DFT results

- WOBr4 in I4: DFT-PBE cell volume V (Z = 2) 396.8 Å³
- Y2BiSbO7 in #74: DFT-PBE unit cell volume (Z = 4) 621.8 Å³
- Heusler Cu2TiIn in Fm-3m: r²SCAN+rVV10 cell volume (Z = 4) 235.4 Å³, volume per atom 14.71 Å³
- ordered Ba0.75Ca0.25 in #71: DFT-r2SCAN conventional cell volume (8 atoms) 481.0 Å³
- Ho5ZnIn4 in #123: DFT-r2SCAN volume of the conventional unit cell (10 atoms) 249.6 Å³
- Rb2FeCl4 in #139: r²SCAN+U+rVV10 unit-cell volume (Z = 2) 394.4 Å³
- Ir2Al2Ge in #164: MACE-MPA-0 (machine-learned potential) cell volume (5 atoms) 79.55 Å³, volume per atom 15.91 Å³
- CrCoP in P-62m: DFT-r2SCAN cell volume 103.2 Å³, number of formula units Z 3
- TiIrO3 in #161: MACE-MPA-0 (machine-learned potential) unit cell volume (hexagonal axes, 30 atoms) 318.4 Å³
- Pd5HgIn4 in P4/mmm: DFT-r2SCAN unit cell volume (Z = 1) 174.6 Å³
- Nb3Se5Cl7 in #11: revPBE (remark: it relaxed far from the starting structure) volume of the conventional unit cell (30 atoms) 1358 Å³
- TiOF in P21/c: DFT-PBEsol cell volume (12 atoms) 132.6 Å³
- Zr2PtCu in #123: RPBE unit cell volume (Z = 1) 74.02 Å³
- Zr3Te2Se in #155: DFT-PBEsol cell volume (hexagonal axes) 396.9 Å³, number of atoms in the cell 18
- Ag3MgF6 in #14: DFT-r2SCAN conventional cell volume 266.6 Å³, number of atoms in the cell 20
- Pd8Cu2Ga in #12: DFT-r2SCAN unit cell volume (22 atoms) 313.3 Å³